- La4RhH12 in Im-3m, no. 229: a learned potential, harmonic, at constant volume, without any electrons' part, on a structure that the potential relaxed and DFT didn't constant-volume heat capacity C_V at 298 K (MLIP, harmonic approximation) 218 J/(mol K)
- TaVW2 in Fm-3m, no. 225: PBEsol+DMFT γ_el 8.568 mJ/(mol K²)
- TiTaN2 in P-3m1, no. 164: PET-OMAD-S (machine-learned potential) minimum optical phonon frequency ω_min at the Γ point (imaginary modes negative) 179.0 cm-1, mean coefficient of linear thermal expansion at T = 300 K 6.583 ppm/°C, basal-plane linear expansion coefficient α_⊥ at 300 K 7.562 ppm/°C, linear thermal expansion coefficient parallel to the c axis at 300 K 4.627 ppm/°C, Grüneisen parameter at 300 K 1.738, molar heat capacity at constant pressure and 300 K 78.60 J/(mol K)
- GdRuCu in Imma, no. 74: DFT (r2SCAN) E_above_hull 0.0 meV per atom, cohesive energy per atom 4.98 eV/atom, electronic DOS g(E_F) 0.65 per eV per atom, bare Sommerfeld coefficient 4.62 mJ/(mol K²), ρ_calc 10.4 g/cm³
- MgCoPt2B in P4/mmm, no. 123: PBEsol+DMFT γ_el 3.565 mJ/(mol K²)
- HfMo3C2N2 in R-3m, no. 166: PBEsol+DMFT γ_el 15.104 mJ/(mol K²)
- Cu4(NH3)(CN2)2 in P63mc: DFT (r2SCAN) lattice vibrational entropy at 50 K 36 J/(mol K), lattice vibrational entropy at 100 K 99 J/(mol K), lattice vibrational entropy at 200 K 204 J/(mol K), lattice vibrational entropy at 298 K 284 J/(mol K), lattice vibrational entropy at 600 K 456 J/(mol K), lattice vibrational entropy at 1000 K 602 J/(mol K)
- MnNiIrAl in F-43m: DFT (r2SCAN) E_above_hull 12 meV per atom, cohesive energy per atom 5.30 eV/atom, electronic DOS g(E_F) 0.23 per eV per atom, bare Sommerfeld coefficient 2.20 mJ/(mol K²), ρ_calc 10.57 g/cm³, heat of formation with spin-orbit effects included -0.642 eV/atom
- Ni4PtAl in C2/m: DFT (r2SCAN) E_above_hull 65 meV per atom, cohesive energy per atom 4.98 eV/atom, electronic DOS g(E_F) 0.90 per eV per atom, bare Sommerfeld coefficient 12.66 mJ/(mol K²), ρ_calc 10.74 g/cm³, heat of formation with spin-orbit effects included -0.327 eV/atom
- high-temperature Ba3Y(BO3)3: DFT (r2SCAN) heat capacity at 50 K and constant volume 66 J/(mol K), heat capacity at 100 K and constant volume 149 J/(mol K), heat capacity at 200 K and constant volume 230 J/(mol K), heat capacity at 298 K and constant volume 277 J/(mol K), heat capacity at 600 K and constant volume 349 J/(mol K), heat capacity at 1000 K and constant volume 378 J/(mol K)
- Sc4NiIr2 in R-3m, no. 166: DFT (r2SCAN) E_above_hull 0.0 meV per atom, cohesive energy per atom 5.85 eV/atom, electronic DOS g(E_F) 0.51 per eV per atom, bare Sommerfeld coefficient 8.33 mJ/(mol K²), ρ_calc 8.08 g/cm³, heat of formation with spin-orbit effects included -0.835 eV/atom
- Ti2Co4GaAl in P4/mmm, no. 123, ordering with P4/mmm symmetry, 67% of pairs unlike: PBEsol+DMFT γ_el 32.152 mJ/(mol K²)
- CsEu2F8 in Cmmm: DFT (r2SCAN) E_above_hull 7 meV per atom, cohesive energy per atom 4.57 eV/atom, electronic DOS g(E_F) 0.54 per eV per atom, bare Sommerfeld coefficient 14.1 mJ/(mol K²), ρ_calc 5.46 g/cm³
- LaNiAs2 in P4/nmm, (100) surface, 5.9 Å film: PBEsol+DMFT γ_el 15.360 mJ/(mol K²)
- La2PdCu5 in Cmcm, no. 63: DFT (r2SCAN) E_above_hull 46 meV per atom, cohesive energy per atom 4.20 eV/atom, electronic DOS g(E_F) 0.52 per eV per atom, bare Sommerfeld coefficient 9.76 mJ/(mol K²), ρ_calc 7.90 g/cm³
- Ba2IrO5 in Pnma: DFT (r2SCAN) lattice vibrational entropy at 50 K 23.2 J/(mol K), lattice vibrational entropy at 100 K 68.8 J/(mol K), lattice vibrational entropy at 200 K 146.4 J/(mol K), lattice vibrational entropy at 298 K 207.2 J/(mol K), lattice vibrational entropy at 600 K 331.2 J/(mol K), lattice vibrational entropy at 1000 K 429.6 J/(mol K)